compound	space group	theory	remark	result
R-phase BiFeO₃	-	r²SCAN+U	-	unit cell volume (hexagonal axes) 375.9 Å³; number of atoms in the cell 30; volume per atom 12.53 Å³
BBrEu₂N₂	#166	DFT (r2SCAN)	-	unit cell volume (hexagonal axes) 373.3 Å³; number of atoms in the cell 18; volume per atom 20.74 Å³
AlBN₂	#156	DFT-PBE	-	unit cell volume (Z = 1) 33.65 Å³
Au₄La₃LuO₄	#107	DFT-PBEsol	-	unit cell volume (24 atoms) 457.2 Å³
LiBiTe2	R-3m	rev-vdW-DF2	-	unit cell volume (hexagonal axes, 12 atoms) 351.8 Å³
Cu4Be	P21/m	DFT (r2SCAN)	-	unit cell volume (10 atoms) 108.1 Å³
Ag₉Al₅Ga	#146	r²SCAN+rVV10	-	unit cell volume (hexagonal axes) 797.7 Å³; number of atoms in the cell 45
GaInTe₃	#36	HSE06+D3(BJ)	-	unit cell volume (Z = 4) 605.1 Å³
CaMgLa4Zn6	I4/mmm	vdW-DF3-opt2	-	unit cell volume (24 atoms) 577.8 Å³; volume per atom 24.07 Å³
HS	#225	r²SCAN+rVV10	-	unit cell volume (Z = 4) 76.74 Å³
ZrTiS4	R-3m	PET-MAD-S 1.6 (machine-learned potential)	-	unit cell volume (hexagonal axes) 325.8 Å³; number of atoms in the cell 18
Cu2HgSnTe4	Pnma	r²SCAN+rVV10	-	unit cell volume (32 atoms) 952.6 Å³; volume per atom 29.77 Å³
Sn5Si7	Cm	DFT-PBE	-	unit cell volume 643.4 Å³; number of formula units Z 2
CsO₄Rb₂Re	#82	DFT (r2SCAN)	-	unit cell volume 354.9 Å³; number of atoms in the cell 16; volume per atom 22.18 Å³
Tl2MnZr2S6	C2/m	r²SCAN+rVV10	-	unit cell volume 536.1 Å³; number of atoms in the cell 22; volume per atom 24.37 Å³
AuHf₃N	#221	DFT-PBEsol	-	unit cell volume 82.90 Å³; number of formula units Z 1; volume per atom 16.58 Å³
CrCd4In7Sn4As16	I-4	r²SCAN+rVV10	-	unit cell volume (Z = 2) 1770 Å³
AlNaTe₂	#122	hybrid DFT (HSE06)	-	unit cell volume (Z = 4) 544.5 Å³
Na3CrH6	R-3	DFT (r2SCAN)	-	unit cell volume (hexagonal axes, Z = 3) 336.0 Å³; volume per atom 11.20 Å³
AgBr₃₂Cd₈In₁₅	#8	HSEsol	-	unit cell volume 3576 Å³; number of atoms in the cell 112; volume per atom 31.93 Å³
C₂CuN₂O₂	#2	r²SCAN+D3(BJ)	not the ground state	unit cell volume (Z = 1) 87.14 Å³
Ba₂CaS₄Sr	#65	PET-OMat-S+D3(BJ) (machine-learned potential)	-	unit cell volume 463.5 Å³; number of formula units Z 2
LaPbSbTh	#25	DFT-PBEsol	-	unit cell volume 527.7 Å³; number of formula units Z 4
CaO₆Ru₂Sr	#38	MACE-MPA-0 (machine-learned potential)	-	unit cell volume 241.0 Å³; number of atoms in the cell 20; volume per atom 12.05 Å³